DFT results

We ran r2SCAN+rVV10 on Sb58Se42 glass (remark: a learned potential made the glass; this method failed its lab check; its conductivities tend to be low) and found that its Allen-Feldman thermal conductivity (100 K) is 0.159 W/(m K), its Allen-Feldman thermal conductivity (150 K) is 0.168 W/(m K), its Allen-Feldman thermal conductivity (200 K) is 0.171 W/(m K), its Allen-Feldman thermal conductivity (250 K) is 0.173 W/(m K), its Allen-Feldman thermal conductivity (400 K) is 0.175 W/(m K) and its Allen-Feldman thermal conductivity (500 K) is 0.175 W/(m K).

When Sb33Ge7S50Se10 glass is calculated with r2SCAN+rVV10 (remark: a learned potential made the glass; this method failed its lab check; its conductivities tend to be low), the Allen-Feldman thermal conductivity (600 K) is 0.188 W/(m K).

When 45.5HfO2–19.8La2O3–34.7SiO2 glass (mol%) is calculated with r2SCAN+rVV10 (remark: a learned potential made the glass; this method failed its lab check; its conductivities tend to be low), the Allen-Feldman thermal conductivity (100 K) is 0.354 W/(m K), the Allen-Feldman thermal conductivity (150 K) is 0.466 W/(m K), the Allen-Feldman thermal conductivity (200 K) is 0.545 W/(m K), the Allen-Feldman thermal conductivity (250 K) is 0.601 W/(m K), the Allen-Feldman thermal conductivity (400 K) is 0.692 W/(m K) and the Allen-Feldman thermal conductivity (500 K) is 0.721 W/(m K).

We ran r2SCAN+rVV10 on 29.3Y2O3–49.6SiO2–21.1Al2O3 glass (mol%) (remark: a learned potential made the glass; this method failed its lab check; its conductivities tend to be low) and found that its Allen-Feldman thermal conductivity (100 K) is 0.424 W/(m K), its Allen-Feldman thermal conductivity (150 K) is 0.589 W/(m K), its Allen-Feldman thermal conductivity (200 K) is 0.703 W/(m K), its Allen-Feldman thermal conductivity (250 K) is 0.782 W/(m K), its Allen-Feldman thermal conductivity (400 K) is 0.914 W/(m K) and its Allen-Feldman thermal conductivity (500 K) is 0.958 W/(m K).

We ran r2SCAN+rVV10 on Sb37Ga17Te40Se6 glass (remark: a learned potential made the glass; this method failed its lab check; its conductivities tend to be low) and found that its Allen-Feldman thermal conductivity (100 K) is 0.134 W/(m K), its Allen-Feldman thermal conductivity (150 K) is 0.139 W/(m K), its Allen-Feldman thermal conductivity (200 K) is 0.141 W/(m K), its Allen-Feldman thermal conductivity (250 K) is 0.142 W/(m K), its Allen-Feldman thermal conductivity (400 K) is 0.143 W/(m K) and its Allen-Feldman thermal conductivity (500 K) is 0.143 W/(m K).

When amorphous In74Hf26 oxide is calculated with r2SCAN+rVV10 (remark: a learned potential made the glass; this method failed its lab check; its conductivities tend to be low), the Allen-Feldman thermal conductivity (600 K) is 0.917 W/(m K).

We ran r2SCAN+rVV10 on 85.2Al2O3–14.8ZrO2 glass (mol%) (remark: a learned potential made the glass; this method failed its lab check; its conductivities tend to be low) and found that its Allen-Feldman thermal conductivity (600 K) is 1.81 W/(m K).

We ran r2SCAN+rVV10 on amorphous In77Ga17Sn6 oxide (remark: a learned potential made the glass; this method failed its lab check; its conductivities tend to be low) and found that its Allen-Feldman thermal conductivity (100 K) is 0.455 W/(m K), its Allen-Feldman thermal conductivity (150 K) is 0.599 W/(m K), its Allen-Feldman thermal conductivity (200 K) is 0.699 W/(m K), its Allen-Feldman thermal conductivity (250 K) is 0.767 W/(m K), its Allen-Feldman thermal conductivity (400 K) is 0.869 W/(m K) and its Allen-Feldman thermal conductivity (500 K) is 0.898 W/(m K).

We ran r2SCAN+rVV10 on 36.7TiO2–31.1PbO–11.1Nb2O5–21.1SiO2 glass (mol%) (remark: a learned potential made the glass; the cells have voids; this method failed its lab check; its conductivities tend to be low) and found that its Allen-Feldman thermal conductivity (600 K) is 0.752 W/(m K).

We ran r2SCAN+rVV10 on 63.8HfO2–29.8ZrO2–6.4Al2O3 glass (mol%) (remark: a learned potential made the glass; this method failed its lab check; its conductivities tend to be low) and found that its Allen-Feldman thermal conductivity (600 K) is 1.07 W/(m K).

We ran r2SCAN+rVV10 on 74.3SiO2–8.6P2O5–11.4CaO–5.7Y2O3 glass (mol%) (remark: a learned potential made the glass; this method failed its lab check; its conductivities tend to be low) and found that its Allen-Feldman thermal conductivity (600 K) is 0.895 W/(m K).

We ran r2SCAN+rVV10 on C65B28H7 glass (mass density 1.862 g cm⁻³) (remark: a learned potential made the glass; this method failed its lab check; its conductivities tend to be low) and found that its Allen-Feldman thermal conductivity (100 K) is 0.420 W/(m K), its Allen-Feldman thermal conductivity (150 K) is 0.732 W/(m K), its Allen-Feldman thermal conductivity (200 K) is 1.03 W/(m K), its Allen-Feldman thermal conductivity (250 K) is 1.29 W/(m K), its Allen-Feldman thermal conductivity (400 K) is 1.82 W/(m K) and its Allen-Feldman thermal conductivity (500 K) is 2.02 W/(m K).